Calculated properties

Calculations on tetragonal V3NbRu2 (P4/mmm, #123) with SG4 yield a unit-cell volume of 82.95 Å³ and a number of formula units Z of 1. With r²SCAN, we obtain for monoclinic YScTa2O8 (P2, #3) a volume of the conventional unit cell of 146.8 Å³ and a number of formula units Z of 1. With GGA-PBEsol, we obtain for PbTiO3 (Amm2) a volume of the conventional unit cell (10 atoms) of 123.5 Å³ and a volume per atom of 12.35 Å³. With r²SCAN, we obtain for monoclinic GdAsO4 (P21/c, #14) a cell volume of 305.3 Å³ and a number of atoms in the cell of 24. With GGA-PBE, we obtain for tetragonal CoZrP2 (P4/nmm, #129) a volume of the unit cell of 115.3 Å³ and a number of formula units Z of 2. With r²SCAN, we obtain for orthorhombic YAl3Ge3 (Cmc21, #36) a cell volume V of 605.6 Å³ and a number of formula units Z of 4. With PET-OMAD-S (machine-learned potential), we obtain for orthorhombic Nb3Mo5 (Imm2, #44) a volume of the unit cell (Z = 2) of 257.0 Å³. With LDA, we obtain for 1T-GeS2 (P-3m1, #164) a volume of the conventional unit cell (Z = 1) of 55.72 Å³. With PET-OMat-S (machine-learned potential), we obtain for orthorhombic HfV2Al2In2 (Imm2, #44) a volume of the conventional unit cell of 248.8 Å³ and a number of formula units Z of 2. Calculations on tetragonal TiNiCuZn (P4mm, #99) with GGA-PBE yield a unit-cell volume of 54.05 Å³ and a number of formula units Z of 1. Calculations on monoclinic Pd5Au2Zn2 (C2/m, #12) with PET-OMAD-S (machine-learned potential) yield a unit cell volume of 265.8 Å³ and a number of atoms in the cell of 18. With LDA, we obtain for NiAs-type IrSb a volume of the conventional unit cell (4 atoms) of 75.27 Å³ and a volume per atom of 18.82 Å³. Calculations on tetragonal CaPd2PSb (I4mm, #107) with r²SCAN yield a conventional cell volume of 196.4 Å³, a number of formula units Z of 2 and a volume per atom of 19.64 Å³. With r2SCAN+D3(BJ), we obtain for 1T'-TaTe2 (C2/m) a cell volume (Z = 6) of 477.3 Å³. Calculations on orthorhombic CaHf2SiO7 (Cmcm, #63) with HSEsol yield a unit cell volume of 464.6 Å³ and a number of formula units Z of 4. Calculations on triclinic Pt6AuB3 (P1, #1) with r²SCAN yield a volume of the unit cell (Z = 1) of 137.5 Å³ and a volume per atom of 13.75 Å³.